Calculated properties

HSE06+D3 predicts that NaTl-type AlLi has a unit cell volume (16 atoms) of 236.8 Å³ and a volume per atom of 14.80 Å³. r²SCAN predicts that Y₂CsRbSe₄ (P6̄m2, no. 187) has a unit-cell volume of 252.8 Å³, a number of formula units Z of 1 and a volume per atom of 31.60 Å³. PET-OMat-S+D3(BJ) (machine-learned potential) gives C₈H₁₀ (Pbca, no. 61) a cell volume V of 678.6 Å³ and a number of atoms in the cell of 72. r2SCAN0 predicts that ZrHf₂O₆ (I4₁/amd, no. 141) has a volume of the conventional unit cell (36 atoms) of 502.9 Å³ and a volume per atom of 13.97 Å³. GGA-PBEsol predicts that Pb₂VO₈Se₂Cl (P2₁, no. 4) has a unit cell volume of 435.4 Å³ and a number of atoms in the cell of 28. r2SCAN+D3(BJ)-ATM gives InSr₂NaI₄Br₂ (P1, no. 1) a cell volume (Z = 1) of 415.1 Å³. CHGNet 0.3.0 (machine-learned potential) predicts that Ni₃Cu₂SbO₈ (R3̄m, no. 166) has a volume of the unit cell (hexagonal axes, 42 atoms) of 456.6 Å³. r²SCAN gives TmS₂ (P2₁/c, no. 14) a volume of the conventional unit cell of 232.3 Å³ and a number of atoms in the cell of 12.